First-principles data

Zr6IrZn (R-3) was studied in DFT (r2SCAN), where its real part of the dielectric function at 633 nm equals -6.5 and its imaginary permittivity ε″ at 633 nm equals 27.